Q: What does PET-OMat-S (machine-learned potential) give for marcasite-type ruthenium dinitride?
A: The enthalpy of formation is 0.27 eV per atom.

Task: estimate the r2SCAN+rVV10 result for the cubic HfO2(110)/anti-bixbyite Mg3P2(110) interface.
Answer: interfacial work of separation 1.53 J/m², d_min (film–substrate) 1.90 Å and interface dipole Δ -1.92 eV

Q: What does r2SCAN give for ScHf2Rh5 (Pbam)?
A: The mean interband ε″ (800–2500 nm) is 36.

Task: estimate the r2SCAN+rVV10 result for RbMgCl3 (rubidium magnesium chloride) (P63/mmc).
Answer: average on-site IFC (Rb) 20 N/m, average on-site IFC (Mg) 100 N/m and average on-site IFC (Cl) 62 N/m

Task: estimate the r2SCAN result for Y2Pd4CuP3 (P-4m2).
Answer: average volume of yttrium atoms by Bader partitioning 15.2 Å^3, average volume of palladium atoms by Bader partitioning 17.8 Å^3, average volume of copper atoms by Bader partitioning 13.1 Å^3 and average volume of phosphorus atoms by Bader partitioning 17.5 Å^3

Task: estimate the r2SCAN result for LaYCu2O2S2 (P4mm).
Answer: per-axis rms displacement of La atoms from equilibrium at 0 K 0.033 Å, per-axis rms displacement of Y atoms from equilibrium at 0 K 0.037 Å, per-axis rms displacement of Cu atoms from equilibrium at 0 K 0.059 Å, per-axis rms displacement of O atoms from equilibrium at 0 K 0.054 Å and per-axis rms displacement of S atoms from equilibrium at 0 K 0.053 Å

Task: estimate the r2SCAN result for CoGa3 (Cmcm).
Answer: mean interband ε″ (800–2500 nm) 33

Q: What does r2SCAN give for Ca2VN3 (Cmce)?
A: The hull distance is 9 meV/atom, the atomization energy per atom is 5.27 eV per atom and the mass per unit volume is 3.41 g/cc.

Task: estimate the r2SCAN+rVV10 result for In3AsP2 (Cc).
Answer: C46 -10.7 GPa

Task: estimate the r2SCAN result for LuCuB5O10 (Ibam).
Answer: m*h,b 4.1 m₀, m*h,a 13 m₀ and hole effective mass along c 16 m₀

Q: What does r2SCAN+U+rVV10 give for CsFe2AuBr8 (C2/m)?
A: The net magnetization is 0.00 μB/atom.

Task: estimate the r2SCAN result for Ba16Al31AsO64 (P1).
Answer: calculated VBM–CBM gap 3.40 eV